{"formula": "HZO (HfZrO4)", "sg": "#7", "case": "complex of a Sr-for-Hf substitution and a F-for-O substitution, modeled as an ordered alloy", "xc": "HSE06", "remark": "the host may rearrange around F_O–Sr_Hf(+2); the host may rearrange around Sr_Hf(+1)", "binding energy of the complex for (F_O–Sr_Hf)^{2+} from F_O^{+} + Sr_Hf^{+} (isolated defects minus complex) [eV]": 0.38}